Simulation summary

1T-lithium vanadium disulfide by r2SCAN meta-GGA -> S-site field-gradient asymmetry parameter 0.72, size of the S NMR quadrupolar coupling C_Q 2.81 MHz, maximum sulfur nuclear quadrupole resonance (NQR) frequency 1.52 MHz
Ca12PtZn6 in Im-3 by r2SCAN meta-GGA -> Zn-site field-gradient asymmetry parameter 0.85, size of the Zn NMR quadrupolar coupling C_Q 10.0 MHz, maximum zinc nuclear quadrupole resonance (NQR) frequency 2.72 MHz
cubic Mg3CdS4 in #215 by r2SCAN meta-GGA -> S-site field-gradient asymmetry parameter 0.00, size of the S NMR quadrupolar coupling C_Q 5.22 MHz, maximum sulfur nuclear quadrupole resonance (NQR) frequency 2.61 MHz
carrollite (copper cobalt sulfide) by r2SCAN meta-GGA -> S-site field-gradient asymmetry parameter 0.00, size of the S NMR quadrupolar coupling C_Q 0.715 MHz, maximum sulfur nuclear quadrupole resonance (NQR) frequency 0.358 MHz
cubic Rb2LiVF6 in #225 by r²SCAN+U -> V-site field-gradient asymmetry parameter 0.00, size of the V NMR quadrupolar coupling C_Q 10.6 MHz, maximum vanadium nuclear quadrupole resonance (NQR) frequency 2.26 MHz, principal EFG component V_zz at the F site 6.84 ×10²¹ V/m², F-site field-gradient asymmetry parameter 0.30
rhombohedral La2AuAl6Si4 in #166 by r2SCAN meta-GGA -> La-site field-gradient asymmetry parameter 0.00
cubic Sr4NiRh3O12 in #229 by r²SCAN+U -> Rh-site field-gradient asymmetry parameter 0.00
HfRu2IrB in P4/mmm by r2SCAN meta-GGA -> Hf-site field-gradient asymmetry parameter 0.00, Ru-site field-gradient asymmetry parameter 0.90
cubic Cr6AlSi in #200 by r2SCAN meta-GGA -> Si-site field-gradient asymmetry parameter 0.00